DFT results

| compound | space group | system | functional | mean isomer shift δ with respect to CaSnO<sub>3</sub> or SnO<sub>2</sub> [mm/s] |
|---|---|---|---|---|
| GaSn<sub>3</sub>Sr<sub>2</sub> | Pmm2 | 119Sn Mössbauer resonance | r2SCAN | 2.15 |
| Ba<sub>2</sub>BiPt<sub>4</sub>Sn<sub>3</sub> | P-4m2 | 119Sn Mössbauer resonance | r2SCAN | 1.86 |
| CuIr<sub>3</sub>Sn<sub>4</sub>Sr<sub>2</sub> | P-4m2 | 119Sn Mössbauer resonance | r2SCAN | 1.65 |